Task: estimate the r²SCAN shifted to the HSE06 gap result for Ba₂PmAg₅S₆ [C2/m, monoclinic] (remark: 4f levels left out).
Answer: theoretical absorption onset relative to the band gap 0.32 eV, energy at which direct absorption first reaches 10 per micrometre 3.25 eV, direct optical absorption coefficient α at λ = 589 nm 0.00 per μm and ideal solar cell efficiency for a 0.5 μm thick absorber with direct absorption only 11.1 %

Q: What does r2SCAN give for TiNi₄Cu [F4̄3m, cubic]?
A: The atomic volume is 11.6 Å^3/atom.

Task: estimate the r²SCAN with HSE06 band edges result for the point defect V_Bi in BiTa₃O₉ [P2₁/m, monoclinic] (remark: By its imaginary polar vibration the perfect crystal would distort at 0 K, and these numbers are for the undistorted form).
Answer: (1+/3-) charge transition level above the VBM 0.83 eV and (1+/3-) charge transition level below the CBM 3.42 eV

Q: What does r2SCAN give for Ni₂₃B₆ [Fm3̄m, cubic] (remark: metallic, and in good metals electrons carry most of the heat)?
A: The Pugh's ratio B/G is 2.47, the longitudinal wave velocity is 6.58 km/s, the transverse wave speed cT is 3.37 km/s, the mean sound velocity vm is 3.78 km/s, the TD is 531 K and the minimum phonon thermal conductivity is 1.7 W/(m K).

Q: What does r²SCAN+U give for Zn₃Mn₂Si₄O₁₄ [C2/c, monoclinic]?
A: The first-neighbor distance r(Si–O) is 1.61 Å, the first-neighbor distance r(Mn–O) is 1.88 Å and the first-neighbor distance r(Zn–O) is 1.97 Å.

Q: What does r²SCAN+U give for hexagonal Rb₂MnF₆ (remark: the magnetic order is undecided)?
A: The total magnetic moment per atom is 0.33 μB/atom.

Task: estimate the r²SCAN+rVV10 result for TlPmGeS₄ [P2₁/m, monoclinic].
Answer: first-neighbor distance r(Ge–S) 2.18 Å, first-neighbor distance r(Pm–S) 2.85 Å and first-neighbor distance r(Tl–S) 3.15 Å

Q: What does HSE06 give for MnCN2 [R-3m]?
A: The atomic volume is 11.7 Å^3/atom.

Q: What does r²SCAN+SOC give for In₂GeTe₄ [I4̄2m, tetragonal] (remark: The undoped crystal's own electrons and holes change the coefficient by 10 μV/K or more up to 10¹⁹ per cm³ at 300 K, up to 10²⁰ at 600 K and up to 10²⁰ at 900 K, and the second set's often at heavier doping and lower temperature too. Those values, of which some even have their sign reversed, hang on the gap, and on giving electrons and holes the same relaxation time. r2SCAN usually makes a gap too narrow. HSE06 gives these bands a gap of 0.29 eV)?
A: The σ/τ (undoped, 300 K) is 1.0 ×10¹⁸ per Ω m s, the σ/τ (undoped, 600 K) is 4.5 ×10¹⁸ per Ω m s and the σ/τ (undoped, 900 K) is 9.4 ×10¹⁸ per Ω m s.

Task: estimate the r2SCAN result for ordered Hg₀.₂₅Zn₀.₇₅Se [Pmn2₁, orthorhombic].
Answer: powder d_eff 22.5 pm/V, maximum SHG coefficient d for parallel pump and harmonic polarizations 45.0 pm/V and Miller's delta 0.096 pm/V

Task: estimate the r2SCAN result for Sc₃Pd₃Zn₂ [P6₃/mcm, hexagonal].
Answer: minimum Zn–Zn interatomic distance 2.64 Å and first-neighbor distance r(Sc–Pd) 2.68 Å

Q: What does r2SCAN give for CuZnF5 [P21/c]?
A: The ΔE to next VB (same spin) is 0.00 eV.